Simulation summary

Task: estimate the WC result for 4H hexagonal metallic silver (0001) (film 16.3 angstroms in thickness) (remark: doubtful: the k-mesh, or the interpolation on it, may be too coarse).
Answer: E_vac − E_F 4.6 eV
In experiments on Ag (Fm-3m), the work function is 4.7 eV (mean of literature values).

Q: What does GGA-PBE give for a (111)-oriented slab of molybdenum (roughly 13 angstroms thick)?
A: The E_vac − E_F is 4.0 eV.